| formula | space group | case | functional | remark | result |
|---|---|---|---|---|---|
| Cu2BeSnTe4 | I-42m | - | r²SCAN | - | ρ 5.84 g/cc; energy above the convex hull of competing phases 24 meV/atom; N(E_F) 0.07 per eV per atom |
| Li5Ti8O16 | P1 | - | r²SCAN | - | ρ 4.00 g/cc; energy above the convex hull of competing phases 10 meV/atom; cohesive energy 6.16 eV/atom; N(E_F) 0.11 per eV per atom |
| Y2FeCo2 | Immm | - | r²SCAN | - | ρ 6.46 g/cc |
| a-(Ta2O5)0.51(Al2O3)0.49 | - | - | r2SCAN+rVV10 | a learned potential made the glass | mass density 5.86 g/cc |
| Sr2Al | C2/m | - | optB86b-vdW | - | ρ 2.75 g/cc; energy above the convex hull of competing phases 38 meV/atom; N(E_F) 1.08 per eV per atom |
| Zr51Mo49 metallic glass | - | - | r²SCAN | a learned potential made the glass | mass density 7.95 g/cc |
| Cs8MnAu8I15Br8 | P1 | - | r2SCAN+rVV10 | - | ρ 5.67 g/cc; energy above the convex hull of competing phases 59 meV/atom; cohesive energy 2.75 eV/atom; N(E_F) 0.12 per eV per atom |
| ScAuAl | P-62c | -0.8% biaxial strain in the (10-10) plane | PBEsol | - | ρ 8.291 g/cc; average nearest-neighbour interatomic distance 2.690 angstrom; perpendicular strain ε_⊥ along the (10-10) normal 0.729 % |
| CdZn4Se4S | I-4 | - | r²SCAN | - | ρ 5.19 g/cc; cohesive energy 2.85 eV/atom |
| Cu4OF5 | Pmn21 | - | r²SCAN | - | ρ 5.25 g/cc |
| HfZr2N4 | Pnma | - | r²SCAN | - | ρ 8.47 g/cc; energy above the convex hull of competing phases 50 meV/atom; cohesive energy 7.05 eV/atom |
| ThPd3Be2 | P6/mmm | - | r²SCAN | - | ρ 10.26 g/cc; cohesive energy 4.97 eV/atom; N(E_F) 0.38 per eV per atom |